Formula  Space group  Method  Result
Mg1 Pt5 Sc4  #123  DFT (r2SCAN)  interband ε2 at 0.5 eV 73; interband ε2 at 0.75 eV 21; interband ε2 at 1 eV 15; interband ε2 at 1.25 eV 11; interband ε2 at 1.5 eV 10; interband ε2 at 2 eV 8.1
La2RhZn5  Cmcm  DFT (r2SCAN)  interband ε2 at 3 eV 12; interband ε2 at 5 eV 6.9
Al1 La1 Ni1 Pd1  #186  DFT (r2SCAN)  interband ε2 at 3 eV 8.7; interband ε2 at 5 eV 5.5
B3 Rh7  #186  DFT (r2SCAN)  interband ε2 at 0.5 eV 162; interband ε2 at 0.75 eV 92; interband ε2 at 1 eV 57; interband ε2 at 1.25 eV 44; interband ε2 at 1.5 eV 35; interband ε2 at 2 eV 22
ScRu3B4  Cmcm  DFT (r2SCAN)  interband ε2 at 0.5 eV 5.3; interband ε2 at 0.75 eV 4.3; interband ε2 at 1 eV 12; interband ε2 at 1.25 eV 14; interband ε2 at 1.5 eV 17; interband ε2 at 2 eV 23
CaNi2Sn  Pmma  DFT (r2SCAN)  interband ε2 at 3 eV 9.7; interband ε2 at 5 eV 5.9
NH4AgBr3  P-4m2  DFT (r2SCAN)  interband ε2 at 0.5 eV 12; interband ε2 at 0.75 eV 5.9; interband ε2 at 1 eV 3.8; interband ε2 at 1.25 eV 3.6; interband ε2 at 1.5 eV 2.0; interband ε2 at 2 eV 1.4
Ag1 B2 Pt2  #139  DFT (r2SCAN)  interband ε2 at 0.5 eV 11; interband ε2 at 0.75 eV 3.3; interband ε2 at 1 eV 4.6; interband ε2 at 1.25 eV 9.9; interband ε2 at 1.5 eV 9.9; interband ε2 at 2 eV 16